Calculated properties

r²SCAN+rVV10 gives ordered Cs$_{0.4}$Rb$_{0.6}$H [C2/m] a mean Cs Bader volume of 43.2 Å^3, a mean Rb Bader volume of 31.5 Å^3 and a mean H Bader volume of 20.5 Å^3.

r²SCAN gives TaNb$_{6}$Pd [I4/mmm] a mean Ta Bader volume of 18.7 Å^3, a mean Nb Bader volume of 17.0 Å^3 and a mean Pd Bader volume of 20.1 Å^3.

r²SCAN gives Mg$_{2}$Ni$_{5}$GaB$_{2}$ [P4/mbm] a mean Mg Bader volume of 5.1 Å^3, a mean Ni Bader volume of 13.6 Å^3, a mean Ga Bader volume of 13.7 Å^3 and a mean B Bader volume of 8.7 Å^3.

r²SCAN+U gives Sr$_{4}$Ti$_{4}$O$_{11}$ [Pmm2] a mean Sr Bader volume of 16.0 Å^3, a mean Ti Bader volume of 8.5 Å^3 and a mean O Bader volume of 13.0 Å^3.

r²SCAN gives AlVO$_{4}$ [P2/c] a mean Al Bader volume of 3.2 Å^3, a mean V Bader volume of 6.2 Å^3 and a mean O Bader volume of 11.3 Å^3.

r²SCAN+rVV10 gives ordered Hg$_{0.5}$Cd$_{0.5}$Se [P-4m2] a mean Hg Bader volume of 27.2 Å^3, a mean Cd Bader volume of 22.3 Å^3 and a mean Se Bader volume of 32.6 Å^3.

r²SCAN+U+rVV10 gives MnGe$_{2}$Cl$_{6}$ [C2/m] a mean Mn Bader volume of 11.4 Å^3, a mean Ge Bader volume of 17.5 Å^3 and a mean Cl Bader volume of 27.4 Å^3.

r²SCAN gives orthorhombic WO$_{3}$ [Pbcn] a mean W Bader volume of 9.0 Å^3 and a mean O Bader volume of 14.6 Å^3.